{"formula": "tetragonal TaHfRu₆", "sg": "P4/mmm, No. 123", "xc": "HSE06", "volume of the unit cell [Å³]": 116.9, "number of atoms in the cell": 8, "volume per atom [Å³]": 14.62}
{"formula": "rhombohedral Mg₂PdSi", "sg": "R3m, No. 160", "xc": "r2SCAN", "unit cell volume (hexagonal axes) [Å³]": 211.4, "number of formula units Z": 3}
{"formula": "orthorhombic Sc₃AlB₂N₆", "sg": "Amm2, No. 38", "xc": "rev-vdW-DF2", "conventional cell volume (24 atoms) [Å³]": 275.3}
{"formula": "orthorhombic LiCaZn₄Ga₂Al₂", "sg": "C222, No. 21", "xc": "r2SCAN+D3(BJ)", "conventional cell volume [Å³]": 355.8, "number of atoms in the cell": 20, "volume per atom [Å³]": 17.79}
{"formula": "tetragonal CaCuB₃As", "sg": "I4/mmm, No. 139", "xc": "r2SCAN", "cell volume [Å³]": 313.0, "number of atoms in the cell": 24}
{"formula": "orthorhombic MnPd₂Si", "sg": "Cmcm, No. 63", "xc": "MACE-MPA-0 (machine-learned potential)", "remark": "doubtful: it relaxed to a cell whose proportions differ from the given one's by over 8%", "cell volume V [Å³]": 234.8, "number of atoms in the cell": 16}
{"formula": "Y2Zr2O7", "sg": "Fd-3m", "xc": "r2SCAN", "unit cell volume [Å³]": 1157, "number of atoms in the cell": 88}
{"formula": "trigonal titania (TiO₂)", "sg": "P3₂21, No. 154", "xc": "SevenNet-l3i5+D3(BJ) (machine-learned potential)", "conventional cell volume (Z = 3) [Å³]": 152.4}
{"formula": "monoclinic La₁₁Y₅O₂₄", "sg": "C2, No. 5", "xc": "r2SCAN", "unit cell volume [Å³]": 1383, "number of formula units Z": 2, "volume per atom [Å³]": 17.29}
{"formula": "Cd3BeSe4", "sg": "I-42m", "xc": "r2SCAN", "unit cell volume [Å³]": 405.4, "number of formula units Z": 2}
{"formula": "CsRb(BF4)2", "sg": "R-3m", "xc": "r2SCAN", "unit-cell volume (hexagonal axes) [Å³]": 602.3, "number of formula units Z": 3}
{"formula": "1T-palladium diselenide", "sg": "P3̄m1, No. 164", "xc": "r2SCAN+rVV10", "unit cell volume [Å³]": 59.64, "number of formula units Z": 1, "volume per atom [Å³]": 19.88}
{"formula": "cubic RuPtZn₆", "sg": "Fm3̄m, No. 225", "xc": "r2SCAN", "unit cell volume (Z = 4) [Å³]": 438.7}
{"formula": "trigonal In₃AlAs₂Sb₂", "sg": "P3m1, No. 156", "xc": "PBEsol", "cell volume V (8 atoms) [Å³]": 238.9}
{"formula": "triclinic Cd₆Se₂TeS₃", "sg": "P1, No. 1", "xc": "Stillinger-Weber (force field)", "unit cell volume [Å³]": 326.0, "number of atoms in the cell": 12, "volume per atom [Å³]": 27.17}
{"formula": "Y6C3Se2S", "sg": "C2/m", "xc": "HSE06", "unit-cell volume (Z = 2) [Å³]": 472.1}